Calculated properties

formula  space group  method  remark  result
VPd2  Immm  GGA-PBE  -  net magnetisation per formula unit 0.00 μB
Co5Cu2Ag7  P4/mmm, tetragonal  BEEF-vdW  another spin order may be lower  magnetic moment per formula unit 8.46 μB
BaZn2B3As2N3  P321, trigonal  r²SCAN  -  magnetic moment 0.00 μB/formula unit
Td-WTe2  -  OFR2  -  total spin moment per formula unit 0.00 μB